Q: What does DFT-r2SCAN give for D022 VNi3 (-1.5% biaxial strain in the (001) plane)?
A: The unit-cell parameter a is 3.438 Å, the c-axis lattice parameter is 7.247 Å, the volumetric mass density is 8.803 g/cm³, the average nearest-neighbour interatomic distance is 2.431 Å, the shortest Ni–X distance (X in the first shell) is 2.431 Å and the distance from Ni to its farthest first-shell neighbor is 2.497 Å.
In experiments on unstrained VNi3 (TiAl3 type (DO22), I4/mmm), a = 3.55 Å.